BaLaSe2F (space group P4/nmm, tetragonal) | PBEsol | unit cell volume: 274.4 Å³ | number of atoms in the cell: 10